Simulation summary

PBE run on YTiO3 [R-3c, rhombohedral] finished: cell volume (hexagonal axes, Z = 6) = 352.7 Å³
BEEF-vdW run on Fe3P [I-4] finished: unit cell volume (Z = 8) = 365.4 Å³